Within MS-PBEl, LaMn2GeSi in I4mm is found to have a cell volume V (10 atoms) of 176.4 Å³.
GaTi4Ge2AsO16 in Pmma, No. 51 was studied in r2SCAN meta-GGA, where its cell volume V (48 atoms) equals 478.6 Å³ and its volume per atom equals 9.970 Å³.
Within DFT (PBEsol), LiCaHfPd in P4/nmm, No. 129 is found to have a cell volume V of 176.7 Å³ and a number of atoms in the cell of 8.
body-centered cubic W was studied in DFT (PBE), where its cell volume V equals 32.21 Å³, its number of atoms in the cell equals 2 and its volume per atom equals 16.11 Å³.
Within rVV10, Mg4Se2IBr3 in Cm, No. 8 is found to have a cell volume V of 518.2 Å³ and a number of formula units Z of 2.
CdZn3Te4 in P-43m, No. 215 was studied in DFT (PBEsol), where its cell volume V equals 235.9 Å³, its number of formula units Z equals 1 and its volume per atom equals 29.48 Å³.
Within r2SCAN+U+rVV10, CsNa2TiBr6 in P1, No. 1 is found to have a cell volume V of 316.3 Å³ and a number of formula units Z of 1.
Within r2SCAN+D3(BJ), MgV2O6 in Amm2, No. 38 is found to have a cell volume V (18 atoms) of 263.3 Å³ and a volume per atom of 14.63 Å³.
Within r2SCAN meta-GGA, Mg7Si8O22(O2) in C2/m is found to have a cell volume V (Z = 2) of 902.5 Å³.
Hf4V4SiGe3 in Amm2, No. 38 was studied in DFT (PBEsol) (remark: doubtful: it relaxed to a cell whose proportions differ from the given one's by over 8%), where its cell volume V equals 382.7 Å³ and its number of formula units Z equals 2.
NaGaBr4 in I4_1/a, No. 88 was studied in r2SCAN+rVV10, where its cell volume V equals 702.2 Å³ and its number of formula units Z equals 4.
Within r2SCAN+rVV10, KAgCdSe2 in Cmme, No. 67 is found to have a cell volume V of 547.6 Å³, a number of formula units Z of 4 and a volume per atom of 27.38 Å³.